With r2SCAN+rVV10, we obtain for AuSeO3 [P-1] an average vibrational frequency of the gold atoms of 117 cm⁻¹, an average vibrational frequency of the selenium atoms of 252 cm⁻¹ and an average vibrational frequency of the oxygen atoms of 460 cm⁻¹.